MEAM (force field) gives the (010) surface plane of Fe3Al2 (space group Fdd2) (slab thickness = 12.3 Å) (remark: doubtful: the cells may differ in a second way, such as a distortion that only some of them made, so their differences needn't come from the stated change) an E_surf of 1.89 J/m².